With HSE06 + SOC, we obtain for tetragonal Bi$_{2}$O$_{2}$Se (space group #139) a undoped Seebeck coefficient (a, 600 K) of -282 μV/K, a undoped Seebeck coefficient (a, 900 K) of -200 μV/K, a undoped Seebeck coefficient (c, 600 K) of -674 μV/K and a undoped Seebeck coefficient (c, 900 K) of -442 μV/K.

Calculations on trigonal LuCuS$_{2}$ (space group #156) with r²SCAN + SOC yield a undoped Seebeck coefficient (a, 900 K) of -327 μV/K and a undoped Seebeck coefficient (c, 900 K) of 727 μV/K.

Calculations on 2H-GaSb with r²SCAN + SOC (remark: The undoped crystal's own electrons and holes change the coefficient by 10 μV/K or more up to 10¹⁹ per cm³ at 600 K and up to 10¹⁹ at 900 K, and the second set's often at heavier doping and lower temperature too. Those values, of which some even have their sign reversed, hang on the gap, and on giving electrons and holes the same relaxation time. r2SCAN usually makes a gap too narrow. HSE06 gives these bands a gap of 0.50 eV) yield a undoped Seebeck coefficient (300 K) of -118 μV/K, a undoped Seebeck coefficient (600 K) of -156 μV/K and a undoped Seebeck coefficient (900 K) of -164 μV/K.

With HSE06 + SOC, we obtain for tetragonal AgGaSnTe$_{4}$ (space group #82) a undoped Seebeck coefficient (600 K) of 17 μV/K and a undoped Seebeck coefficient (900 K) of -7 μV/K.

Calculations on monoclinic KTiPSe$_{5}$ (space group #12) with r²SCAN + SOC (remark: The undoped crystal's own electrons and holes change the coefficient by 10 μV/K or more up to 10¹⁹ per cm³ at 900 K, and the second set's often at heavier doping and lower temperature too. Those values hang on the gap, and on giving electrons and holes the same relaxation time. r2SCAN usually makes a gap too narrow. HSE06 gives these bands a gap of 1.63 eV) yield a undoped Seebeck coefficient (600 K) of -80 μV/K.

With HSE06 + SOC, we obtain for HfS2 (space group P63/mmc) a undoped Seebeck coefficient (900 K) of -150 μV/K.

With HSE06 + SOC, we obtain for monoclinic NbOI$_{2}$ (space group #5) a undoped Seebeck coefficient (900 K) of -497 μV/K.

With r²SCAN + SOC, we obtain for tetragonal Cd$_{5}$OS$_{4}$ (space group #119) (remark: The undoped crystal's own electrons and holes change the coefficient by 10 μV/K or more up to 10¹⁸ per cm³ at 900 K, and the second set's often at heavier doping and lower temperature too. Those values hang on the gap, and on giving electrons and holes the same relaxation time. r2SCAN usually makes a gap too narrow) a undoped Seebeck coefficient (a, 900 K) of -475 μV/K and a undoped Seebeck coefficient (c, 900 K) of -601 μV/K.

Calculations on hexagonal LaMg$_{3}$As$_{3}$ (space group #194) with r²SCAN + SOC (remark: The undoped crystal's own electrons and holes change the coefficient by 10 μV/K or more up to 10¹⁸ per cm³ at 900 K, and the second set's often at heavier doping and lower temperature too. Those values hang on the gap, and on giving electrons and holes the same relaxation time. r2SCAN usually makes a gap too narrow. HSE06 gives these bands a gap of 1.20 eV) yield a undoped Seebeck coefficient (600 K) of -526 μV/K and a undoped Seebeck coefficient (900 K) of -396 μV/K.

Calculations on tetragonal SrCaSb (space group #139) with r²SCAN + SOC (remark: The undoped crystal's own electrons and holes change the coefficient by 10 μV/K or more up to 10¹⁸ per cm³ at 300 K, up to 10²⁰ at 600 K and up to 10²¹ at 900 K, and the second set's often at heavier doping and lower temperature too. Those values, of which some even have their sign reversed, hang on the gap, and on giving electrons and holes the same relaxation time. r2SCAN usually makes a gap too narrow) yield a undoped Seebeck coefficient (a, 300 K) of -373 μV/K, a undoped Seebeck coefficient (a, 600 K) of -233 μV/K, a undoped Seebeck coefficient (a, 900 K) of -195 μV/K, a undoped Seebeck coefficient (c, 300 K) of -288 μV/K, a undoped Seebeck coefficient (c, 600 K) of -234 μV/K and a undoped Seebeck coefficient (c, 900 K) of -216 μV/K.

Calculations on monoclinic Sr$_{2}$Cu$_{2}$S$_{3}$ (space group #12) with r²SCAN + SOC (remark: The undoped crystal's own electrons and holes change the coefficient by 10 μV/K or more up to 10¹⁸ per cm³ at 900 K, and the second set's often at heavier doping and lower temperature too. Those values hang on the gap, and on giving electrons and holes the same relaxation time. r2SCAN usually makes a gap too narrow. HSE06 gives these bands a gap of 1.84 eV) yield a undoped Seebeck coefficient (best conducting, 600 K) of -110 μV/K, a undoped Seebeck coefficient (best conducting, 900 K) of -39 μV/K, a undoped Seebeck coefficient (second, 600 K) of -965 μV/K, a undoped Seebeck coefficient (second, 900 K) of -683 μV/K, a undoped Seebeck coefficient (third, 600 K) of -143 μV/K and a undoped Seebeck coefficient (third, 900 K) of -172 μV/K.

With HSE06 + SOC, we obtain for Y2SnTe4 (space group C2/m) a undoped Seebeck coefficient (600 K) of -228 μV/K and a undoped Seebeck coefficient (900 K) of -164 μV/K.

With r²SCAN + SOC, we obtain for rhombohedral SrIn$_{2}$P$_{2}$ (space group #166) (remark: The undoped crystal's own electrons and holes change the coefficient by 10 μV/K or more up to 10¹⁸ per cm³ at 900 K, and the second set's often at heavier doping and lower temperature too. Those values hang on the gap, and on giving electrons and holes the same relaxation time. r2SCAN usually makes a gap too narrow. HSE06 gives these bands a gap of 0.95 eV) a undoped Seebeck coefficient (600 K) of -107 μV/K and a undoped Seebeck coefficient (900 K) of -26 μV/K.

With r²SCAN + SOC, we obtain for orthorhombic ordered Hg$_{0.25}$Zn$_{0.75}$Se (space group #31) a undoped Seebeck coefficient (a, 600 K) of -656 μV/K, a undoped Seebeck coefficient (a, 900 K) of -446 μV/K, a undoped Seebeck coefficient (b, 600 K) of -702 μV/K, a undoped Seebeck coefficient (b, 900 K) of -460 μV/K, a undoped Seebeck coefficient (c, 600 K) of -782 μV/K and a undoped Seebeck coefficient (c, 900 K) of -512 μV/K.

Calculations on orthorhombic TaNiAs (space group #62) with r²SCAN + SOC (remark: The undoped crystal's own electrons and holes change the coefficient by 10 μV/K or more up to 10²¹ per cm³ at 300 K, up to 10²¹ at 600 K and up to 10²¹ at 900 K, and the second set's often at heavier doping and lower temperature too. Those values hang on the overlap, and on giving electrons and holes the same relaxation time. r2SCAN can close a real gap. HSE06 gives these bands no gap) yield a undoped Seebeck coefficient (300 K) of 32 μV/K, a undoped Seebeck coefficient (600 K) of 22 μV/K and a undoped Seebeck coefficient (900 K) of 11 μV/K.

Calculations on monoclinic Sr$_{2}$ScTaS$_{6}$ (space group #14) with HSE06 + SOC yield a undoped Seebeck coefficient (900 K) of -436 μV/K.

With HSE06 + SOC, we obtain for hexagonal LaCuSi (space group #194) a undoped Seebeck coefficient (a, 300 K) of -13 μV/K, a undoped Seebeck coefficient (a, 600 K) of -24 μV/K, a undoped Seebeck coefficient (a, 900 K) of -29 μV/K, a undoped Seebeck coefficient (c, 300 K) of -14 μV/K, a undoped Seebeck coefficient (c, 600 K) of -32 μV/K and a undoped Seebeck coefficient (c, 900 K) of -53 μV/K.

With HSE06 + SOC, we obtain for roquesite (CuInS$_{2}$) a undoped Seebeck coefficient (a, 900 K) of -419 μV/K and a undoped Seebeck coefficient (c, 900 K) of -390 μV/K.

With HSE06 + SOC, we obtain for tetragonal Ca$_{3}$W$_{2}$N$_{6}$ (space group #139) a undoped Seebeck coefficient (a, 300 K) of -2 μV/K, a undoped Seebeck coefficient (a, 600 K) of -2 μV/K and a undoped Seebeck coefficient (a, 900 K) of -3 μV/K.

With r²SCAN + SOC, we obtain for monoclinic BiAsSe$_{3}$ (space group #11) (remark: The undoped crystal's own electrons and holes change the coefficient by 10 μV/K or more up to 10¹⁸ per cm³ at 300 K, up to 10¹⁹ at 600 K and up to 10²⁰ at 900 K, and the second set's often at heavier doping and lower temperature too. Those values hang on the gap, and on giving electrons and holes the same relaxation time. r2SCAN usually makes a gap too narrow. HSE06 gives these bands a gap of 0.30 eV) a undoped Seebeck coefficient (best conducting, 300 K) of -70 μV/K, a undoped Seebeck coefficient (second, 300 K) of 207 μV/K, a undoped Seebeck coefficient (second, 600 K) of 151 μV/K and a undoped Seebeck coefficient (second, 900 K) of 67 μV/K.

Calculations on tetragonal K$_{2}$PdCl$_{4}$ (space group #123) with r²SCAN + SOC yield a undoped Seebeck coefficient (a, 900 K) of -997 μV/K and a undoped Seebeck coefficient (c, 900 K) of 888 μV/K.

Calculations on tetragonal CuAuGa$_{2}$S$_{4}$ (space group #82) with r²SCAN + SOC (remark: The undoped crystal's own electrons and holes change the coefficient by 10 μV/K or more up to 10¹⁹ per cm³ at 900 K, and the second set's often at heavier doping and lower temperature too. Those values hang on the gap, and on giving electrons and holes the same relaxation time. r2SCAN usually makes a gap too narrow. HSE06 gives these bands a gap of 1.59 eV) yield a undoped Seebeck coefficient (600 K) of -512 μV/K and a undoped Seebeck coefficient (900 K) of -346 μV/K.

Calculations on Li2AuTl (space group F-43m) with r²SCAN + SOC (remark: The undoped crystal's own electrons and holes change the coefficient by 10 μV/K or more up to 10²¹ per cm³ at 300 K, up to 10²¹ at 600 K and up to 10²¹ at 900 K, and the second set's often at heavier doping and lower temperature too. Those values, of which some even have their sign reversed, hang on the overlap, and on giving electrons and holes the same relaxation time. r2SCAN can close a real gap. HSE06 gives these bands no gap) yield a undoped Seebeck coefficient (300 K) of 0 μV/K, a undoped Seebeck coefficient (600 K) of -1 μV/K and a undoped Seebeck coefficient (900 K) of -1 μV/K.

Calculations on monoclinic HgCd$_{2}$Se$_{3}$ (space group #9) with HSE06 + SOC yield a undoped Seebeck coefficient (best conducting, 600 K) of -526 μV/K, a undoped Seebeck coefficient (best conducting, 900 K) of -344 μV/K, a undoped Seebeck coefficient (second, 600 K) of -528 μV/K, a undoped Seebeck coefficient (second, 900 K) of -345 μV/K, a undoped Seebeck coefficient (third, 600 K) of -524 μV/K and a undoped Seebeck coefficient (third, 900 K) of -344 μV/K.

Calculations on Se2S (space group C2) with r²SCAN + SOC yield a undoped Seebeck coefficient (best conducting, 900 K) of 58 μV/K, a undoped Seebeck coefficient (second, 900 K) of 92 μV/K and a undoped Seebeck coefficient (third, 900 K) of 301 μV/K.

With r²SCAN + SOC, we obtain for monoclinic CoPSe (space group #14) (remark: The undoped crystal's own electrons and holes change the coefficient by 10 μV/K or more up to 10¹⁹ per cm³ at 600 K and up to 10²⁰ at 900 K, and the second set's often at heavier doping and lower temperature too. Those values hang on the gap, and on giving electrons and holes the same relaxation time. r2SCAN usually makes a gap too narrow. HSE06 gives these bands a gap of 0.92 eV) a undoped Seebeck coefficient (third, 300 K) of 27 μV/K, a undoped Seebeck coefficient (third, 600 K) of -10 μV/K and a undoped Seebeck coefficient (third, 900 K) of -16 μV/K.

With r²SCAN + SOC, we obtain for orthorhombic CaAu$_{2}$SnSe$_{4}$ (space group #23) a undoped Seebeck coefficient (a, 600 K) of -886 μV/K, a undoped Seebeck coefficient (a, 900 K) of -503 μV/K, a undoped Seebeck coefficient (b, 900 K) of 164 μV/K, a undoped Seebeck coefficient (c, 600 K) of 403 μV/K and a undoped Seebeck coefficient (c, 900 K) of 330 μV/K.

Calculations on BaYCuTe3 (space group Cmcm) with HSE06 + SOC yield a undoped Seebeck coefficient (900 K) of -20 μV/K.

Calculations on orthorhombic ordered SnSe$_{0.5}$S$_{0.5}$ (space group #31) with HSE06 + SOC yield a undoped Seebeck coefficient (a, 900 K) of 38 μV/K, a undoped Seebeck coefficient (b, 600 K) of -968 μV/K, a undoped Seebeck coefficient (b, 900 K) of -739 μV/K, a undoped Seebeck coefficient (c, 600 K) of -240 μV/K and a undoped Seebeck coefficient (c, 900 K) of -195 μV/K.

With r²SCAN + SOC, we obtain for tetragonal AgGaGeSe$_{4}$ (space group #82) a undoped Seebeck coefficient (900 K) of -669 μV/K.

With r²SCAN + SOC, we obtain for monoclinic PtSnSe$_{4}$ (space group #12) (remark: The undoped crystal's own electrons and holes change the coefficient by 10 μV/K or more up to 10¹⁹ per cm³ at 900 K, and the second set's often at heavier doping and lower temperature too. Those values hang on the gap, and on giving electrons and holes the same relaxation time. r2SCAN usually makes a gap too narrow. HSE06 gives these bands a gap of 0.99 eV) a undoped Seebeck coefficient (600 K) of 64 μV/K and a undoped Seebeck coefficient (900 K) of 48 μV/K.

Calculations on orthorhombic KCu$_{2}$NbS$_{4}$ (space group #40) with r²SCAN + SOC yield a undoped Seebeck coefficient (a, 900 K) of 453 μV/K and a undoped Seebeck coefficient (c, 900 K) of -156 μV/K.